Compound & Space group & Case & Functional & Remark & Result & measured \\
\hline
eskolaite (Cr2O3) & - & - & r2SCAN+U & - & energy above the convex hull 0.0 meV per atom; mass per unit volume 5.20 g/cc & density = 5.18 g/cm³ (eskolaite, natural mineral, about 5% V for Cr) \\
Cs5LiAs2 & P63/mmc & - & r2SCAN+rVV10 & - & electron DOS mass mde 0.26 m_e; electron effective density of states (Nc) at 300 K 3.3e+18 cm^-3; energy difference between the first and second conduction bands 0.57 eV; hole eff. mass 2.5 m_e; hole density-of-states effective mass 5.5 m_e; effective density of states for holes at T = 300 K 3.2e+20 cm^-3 & - \\
amorphous Ge20Te53Se27 & - & - & r2SCAN+rVV10 & a learned potential made the glass & mass density ρm 5.086 g/cc; Young's modulus of elasticity 18.648 GPa; mean coordination number 2.467; average bond distance 2.588 Å; energy of formation -0.024 eV/atom & - \\
CoPdIn2 & P4/mmm & - & r2SCAN & - & optical dielectric constant (real part, 633 nm) 3.2; Im(ε) at 633 nm 14 & - \\
MgCd3Te4 (magnesium cadmium telluride) & Pmm2 & - & r2SCAN & - & calculated E_gap 1.6 eV & - \\
Pb2HgSTe2 & I4/mmm & at 4.5 GPa & MS-PBEl & - & calculated E_gap 0.0 eV & - \\
K2CoH5 (potassium cobalt hydride) & P4/mmm & - & r2SCAN & - & hole eff. mass (c direction) 8.0 m_e & - \\
SrPbO3 (strontium lead oxide) & R-3 & - & r2SCAN+rVV10 & - & effective mass of electrons 0.37 m_e & - \\
Cu2GaGe3 (copper gallium germanide) & P-4m2 & - & r2SCAN & - & ρ0λ along c 9.638 10⁻¹⁶ Ω m² & - \\
Ba2RhZn intermetallic & R3m & - & r2SCAN+rVV10 & - & saturation magnetization 0.049 T; spin polarization at the Fermi level -10 % & - \\
ZrZnIn2 intermetallic & P4/mmm & - & PET-OMat-S (machine-learned potential) & - & C44 47.85 GPa; Voigt-Reuss-Hill Poisson ratio ν_VRH 0.266; speed of sound (longitudinal, polycrystalline) 4.226 km s⁻¹; transverse elastic wave velocity in the polycrystal 2.388 km s⁻¹; Debye temperature ΘD from the average sound velocity 289.0 K & - \\
Ni2NbPO7 & Cm & - & r2SCAN+rVV10 & not the ground state & mean atomic volume 12 Å³/atom & - \\
In4Te3S & P63mc & gap: HSE06, wavelength: 2000, height: 310 & r2SCAN+rVV10 with the gap of HSE06, with independent particles & - & largest principal refractive index at 2000 nm 3.27 & - \\
Mg5Al intermetallic & P-62m & - & r2SCAN & - & bare plasma frequency ωpl 7.31 eV; √⟨v_F²⟩ 9.74 ×10⁵ m/s; ρ0λ product 9.71 ×10⁻¹⁶ Ω m²; lowest free-carrier plasma energy 7.31 eV; Drude plasma energy (maximum over directions) 7.32 eV; electrical resistivity times electron mean free path (ρ·λ) for transport along the best axis 9.19 ×10⁻¹⁶ Ω m² & - \\
CrTiN (chromium titanium nitride) & P4/nmm & - & r2SCAN & - & elastic stiffness C11 424 GPa; elastic stiffness C12 130 GPa; elastic stiffness C13 63.7 GPa; elastic stiffness C33 358 GPa; elastic stiffness C44 145 GPa; elastic stiffness C66 193 GPa & - \\
Ti4Fe5Al intermetallic & P4/mmm & - & r2SCAN & - & interband contribution to ε2 at 3 eV 29; interband contribution to ε2 at 5 eV 11 & - \\
LaRu3Si7 (lanthanum ruthenium silicide) & R-3c & - & r2SCAN & - & worst-axis ρ0λ 45.1 ×10⁻¹⁶ Ω m² & - \\
BaYAgTe2S & Cmcm & - & r2SCAN+rVV10 & - & ΔHf -1.6 eV/atom & - \\
ZnSn2F6 (zinc tin fluoride) & P21/c & - & r2SCAN & - & vibrational free energy at 50 K 40 meV per atom; vibrational free energy at 100 K 35 meV per atom; vibrational free energy at 200 K 17 meV per atom; vibrational free energy at 298 K -12 meV per atom; vibrational free energy at 600 K -139 meV per atom; vibrational free energy at 1000 K -367 meV per atom & - \\
NiCu3Zn4 intermetallic & P4/mmm & - & r2SCAN & - & lightness in the CIE L*a*b* color space 83; a* 11; CIELAB yellow-blue coordinate b* 11; chroma (C*ab) 16 & - \\
HgIBr & Cmc21 & (112) surface & r2SCAN+rVV10 & - & surface formation energy 0.2 J/m2 & - \\
pyrite-type PbO2 & Pa-3 & at 300 K & r2SCAN & - & third-order anharmonic force in classically sampled thermal configurations as a percent of the harmonic force 17; four-phonon share of heat-carrying phonon scattering in per cent 16; coherences' conductivity κC as a percentage of total lattice thermal conductivity 8 & - \\
Na2Ca3I8 (sodium calcium iodide) & C2/m & - & r2SCAN shifted to the HSE06 gap + spin-orbit coupling & - & E_onset (direct absorption, α = 1/μm) 4.88 eV; calculated absorption onset energy minus bandgap 0.31 eV; E_onset (direct absorption, α = 10/μm) 5.16 eV; direct-transition absorption coefficient α(589 nm) 0.00 per μm; ideal solar cell efficiency for a 0.5 μm thick absorber with direct absorption only 0.0 % & - \\
Ag2ScTi2S6 (silver scandium titanium sulfide) & P-31m & - & HSE06 & - & calculated E_gap 0.5 eV & - \\